Calculated properties

Compound; Space group; Case; Functional; Remark; Result
GdGaO3(100)/zinc-blende BN(110) interface; -; -; r2SCAN+rVV10; -; "separation work 1.54 J/m2; shortest film–substrate distance 1.54 Å; interface dipole -2.52 eV"
Zn2SiO4-III; -; substitutional P on the Si site (P(Si)), under the most favorable growth conditions for the defect; r2SCAN with HSE06 band edges; -; formation energy with the Fermi level at midgap -1.02 eV
SrPdCuP2; I-4m2; -; r²SCAN; -; "wavelength of the dip in R(λ) 440 nm; reflectance at the dip 36 %"
Bi3TiTaO9; P21; -; r2SCAN shifted to the HSE06 gap; -; "long-wavelength refractive index 2.33; ε_inf 5.41; refractive index at a wavelength of 589 nm 2.40; zero-frequency electronic birefringence Δn(0) 0.044; Δn at 589 nm 0.052; V-number 25"
Fe7Sb10O18Br8; P-1; -; r2SCAN+U+rVV10; -; "mass per unit volume 5.20 g/cc; decomposition energy ΔEd (compound minus competing phases) -9 meV/atom"
LiPd6Pt; Fm-3m; -; r²SCAN; -; ΔEf -0.20 eV/atom
HfCoNiCu; Pmmm, no. 47; -; r²SCAN; -; "density of states at the Fermi energy including spin-orbit interaction 0.20 per eV per atom; cohesive energy including spin-orbit coupling 5.00 eV/atom"
LiSbO2; P2_1/c, no. 14; -; r2SCAN+rVV10; -; average electron effective mass 1.10 m₀
Tl2Sr(SeO4)2; R-3m, no. 166; -; r²SCAN; -; "hull distance 0.0 meV/atom; E_coh 3.94 eV/atom; mass per unit volume 6.11 g/cc; formation enthalpy with spin-orbit coupling -1.317 eV/atom"
La3MgPt2AuIn2; Amm2, no. 38; -; r²SCAN; -; density of states at the Fermi energy including spin-orbit interaction 0.70 per eV per atom
Sr3In9Ge2; Immm, no. 71; -; r²SCAN; -; density of states at the Fermi level 0.33 per eV per atom
K2Sc2As2O; I4/mmm, no. 139; -; r²SCAN; -; atomic volume 23.0 Å³/atom
orthorhombic YF3; Pnma, no. 62; substitutional Zr on the Y site (Zr(Y)); HSE06; -; "transition level ε(+/0) measured from the VBM 7.10 eV; transition level ε(+/0) measured down from the CBM 3.16 eV; transition level ε(2−/3−) measured from the VBM 9.90 eV; transition level ε(2−/3−) measured down from the CBM 0.35 eV"
Y6Ru4AgAu; I4/mmm, no. 139; -; HSE06; -; ΔEf -0.55 eV/atom
RaSrBiFeO6; F-43m, no. 216; -; r2SCAN+U; -; "dNN(Fe–O) 2.02 Å; dNN(Bi–O) 2.11 Å; dNN(Ra–O) 2.92 Å; dNN(Sr–O) 2.92 Å"
Au7AgPdSn3; Imm2, no. 44; -; r²SCAN; -; "mass per unit volume 14.51 g/cc; average distance from each atom to its closest neighbor 2.923 Å; length of lattice vector a 4.233 Å; lattice constant b 4.255 Å; unit cell dimension c 24.77 Å; ⟨d⟩ from the Pd site to its 12 NNs 2.940 Å"
In2AsP; Cm, no. 8; -; GGA-PBEsol; -; atomic volume 26.8 Å³/atom
cubic RbBH4; F-43m; -; rVV10; -; atomic volume 13.4 Å³/atom
rosiaite-type SrSb2O6; -; negative charge carriers (e⁻); r2SCAN + spin-orbit coupling; -; "S at carrier concentration 1e+18 cm⁻³ and T = 300 K -384 μV/K; S at carrier concentration 1e+19 cm⁻³ and T = 300 K -195 μV/K; S at carrier concentration 1e+20 cm⁻³ and T = 300 K -60 μV/K"
Ba3Zn2Si4; C2/m; -; r²SCAN; -; "real part of the relative permittivity at 633 nm 8.4; ε2 at 633 nm 12"
CsCuHgF6; Imma, no. 74; -; r²SCAN; -; "largest local spin moment inside an integration sphere 1.15 μB; average spin splitting within 1 eV below the valence band maximum 0.029 eV; average spin splitting in the lowest 1 eV of unoccupied states 0.013 eV; E(best non-AM order) − E(best AM order) 1.4 meV per magnetic atom"
MgGa2Ge; P4/mmm, no. 123; -; WC; -; lowest zone-centre optic mode frequency (negative when imaginary) 71.03 1/cm
Fe4NiIrSi2; P-4m2, no. 115; -; r²SCAN; -; ΔEf -0.33 eV/atom
La8As4Se3S; R-3m, no. 166; -; r2SCAN+rVV10; -; B0 75 GPa
BaNi8P4; I4/m, no. 87; -; r²SCAN; -; "per-atom electron population of the occupied Ba(5p) states 6.0; mean energy of the filled barium 5p states measured from the Fermi level -13.60 eV; per-atom electron population of the occupied Ni(3d) states 8.9; mean energy of the filled nickel 3d states measured from the Fermi level -2.37 eV; per-atom electron population of the occupied P(3p) states 4.0; mean energy of the filled phosphorus 3p states measured from the Fermi level -5.09 eV"
KIn2AcI6; R3, no. 146; -; r2SCAN+rVV10; -; "Bader volume averaged over K sites 22.8 Å³; Bader volume averaged over In sites 33.5 Å³; Bader volume averaged over Ac sites 27.4 Å³; Bader volume averaged over I sites 56.0 Å³"
GaAlP2; P-4m2, no. 115; -; r²SCAN; signs depend on the cell's orientation; "clamped-ion electro-optic coefficient r13 1.63 pm/V; clamped-ion electro-optic coefficient r51 1.63 pm/V"
ScLu5N6; C2/m, no. 12; -; GGA-PBEsol; without LO-TO splitting; ω_max(Γ) 596 1/cm
Cu3MnTc4O12; Im-3, no. 204; -; r2SCAN+U+rVV10; -; mass per unit volume 6.63 g/cc
Rb2PdF3Cl; Amm2; -; HSE06; -; average electron effective mass 1.89 m₀
TiAuZn2; Fm-3m, no. 225; -; MACE-MPA-0 (machine-learned potential); -; "isotropic aggregate VP 4.414 km s⁻¹; shear sound speed (polycrystalline) 2.417 km s⁻¹; Debye temperature (elastic) 322.5 K"
Sr3ReO6; P21/c; -; r²SCAN; -; magnetic moment per atom 0.10 Bohr magnetons per atom